First-principles data

NaBiCl4 (space group C2/c)
functional: r2SCAN+rVV10
m_e*: 2.40 m₀

Rb2NiPd2S4 (space group Fmmm)
functional: r²SCAN
m_e*: 0.97 m₀

CsCaPO4 (space group P21/m)
functional: r²SCAN
m_e*: 0.51 m₀

MgSrBa₂Se₂S₂ (space group #6), m/n superlattice, m = 1, n = 1
functional: GLLB-SC
m_e*: 0.46 m₀

GeSi11 (space group Pmm2)
functional: r²SCAN
remark: doubtful
m_e*: 0.26 m₀

TiTcCoGe (space group F-43m)
functional: r²SCAN
m_e*: 0.88 m₀

MnK₂F₂Cl₄ (space group #139)
functional: rMS-RPBEl
m_e*: 1.79 m₀

AuCs₂H (space group #63)
functional: r2SCAN+rVV10
m_e*: 0.64 m₀

PbCd₂Sb₂ (space group #164)
functional: r2SCAN+rVV10
m_e*: 0.13 m₀

Au₂FrAs (space group #63)
functional: r2SCAN+rVV10
m_e*: 0.23 m₀

ZnHgCd₂S₄ (space group #156)
functional: GLLB-SC
m_e*: 0.14 m₀

Nb₃SeIBr₃Cl₃ (space group #156)
functional: r2SCAN+rVV10
m_e*: 3.60 m₀

MgZn7O8 (space group P3m1)
functional: r²SCAN
m_e*: 0.22 m₀

GaBi₃O₆ (space group #36)
functional: r²SCAN
m_e*: 0.96 m₀

MgS₂C₂O₆F₆ (space group #148)
functional: r2SCAN+D3(BJ)
m_e*: 0.99 m₀

Ta₂BaK₂O₇ (space group #139), constrained to the K₂SrTa₂O₇ lattice
functional: r²SCAN
m_e*: 0.46 m₀

Ca₃Fr₄Br₁₀ (space group #139)
functional: r2SCAN+rVV10
m_e*: 0.40 m₀

Cs6CaS4 (space group P63mc)
functional: r2SCAN+rVV10
m_e*: 0.58 m₀

Ag₂CaBaP₂ (space group #164)
functional: r²SCAN
m_e*: 0.68 m₀

Ba2PbTiO6 (space group Fm-3m), +3% biaxial strain in the (001) plane
functional: GLLB-SC
m_e*: 0.42 m₀

K₂Cm₂Ti₃O₁₀ (space group #139)
functional: r²SCAN
m_e*: 0.68 m₀

CeCsTe₂ (space group #166)
functional: r2SCAN+rVV10
m_e*: 19.00 m₀

Cd₂EuI₆ (space group #166)
functional: r2SCAN+rVV10
m_e*: 0.69 m₀

Cs2ZnVS4 (space group Fddd)
functional: r2SCAN+rVV10
m_e*: 15.00 m₀

Cd₂KCsCl₄Br₂ (space group #139)
functional: r²SCAN
m_e*: 0.25 m₀

InBi₂TlO₆ (space group #146)
functional: r²SCAN
m_e*: 2.20 m₀

ScTbK₂Te₄ (space group #10)
functional: r2SCAN+rVV10
m_e*: 0.68 m₀

Bi₃LaSr₃ (space group #198)
functional: r2SCAN+rVV10
m_e*: 1.80 m₀

C12H8Cl2N4Ni (space group P21/c)
functional: r2SCAN+rVV10
m_e*: 4.10 m₀

P2-CoNaO₂
functional: r2SCAN+U
m_e*: 1.30 m₀

BiSeI (space group #62)
functional: r2SCAN+rVV10
m_e*: 0.35 m₀

PaY₂NaS₆ (space group #146)
functional: r2SCAN+rVV10
m_e*: 25.00 m₀